First-principles data

| formula | symmetry | functional | result |
|---|---|---|---|
| FSbSe2Sr | P4/nmm | PBE+D3(BJ) | unit cell volume (10 atoms) 237.0 Å³ |
| GeNiZr | Pnma | r²SCAN | unit cell volume (12 atoms) 186.5 Å³ |
| MnIrS4 | P21/c | r²SCAN | unit cell volume (12 atoms) 170.4 Å³ |
| CoNb8 | I4/mmm | GFN1-xTB (tight binding) | unit cell volume (18 atoms) 326.8 Å³ |
| TbHg | Pm-3m | r²SCAN | unit cell volume (2 atoms) 50.94 Å³ |
| AlGeNd | I41md | r²SCAN | unit cell volume (Z = 4) 267.0 Å³ |
| BaBiN3 | Pm-3m | MACE-MPA-0 (machine-learned potential) | unit cell volume 90.46 Å³; number of atoms in the cell 5; volume per atom 18.09 Å³ |
| BaAu7As | P4/nmm | r²SCAN | unit cell volume 378.9 Å³; number of atoms in the cell 18 |
| LiSr | Pm-3m | PBEsol | unit cell volume (Z = 1) 73.53 Å³ |
| O5Sc2Sn | Pnma | SevenNet-l3i5 (machine-learned potential) | unit cell volume 494.7 Å³; number of formula units Z 4 |
| scandium aluminate perovskite | Pnma | r2SCAN+D3(BJ) | unit cell volume 183.8 Å³; number of formula units Z 4; volume per atom 9.192 Å³ |
| Ga2S2Se | I41md | PBEsol | unit cell volume (Z = 4) 486.5 Å³ |